* BiInO3/AgTaO3 heterostructure, pseudomorphic on NdScO3(001): a dielectric-dependent hybrid+SOC hole barrier from the first layer into the second 0.0314 eV, calculated first layer's gap 3.55 eV, calculated second layer's gap 3.19 eV
* Cd0.9375Hg0.0625S/AlSb0.625As0.375 heterostructure, pseudomorphic on InP(110): HSE06+SOC hole barrier from the first layer into the second -1.633 eV, calculated first layer's gap 1.957 eV, calculated second layer's gap 1.280 eV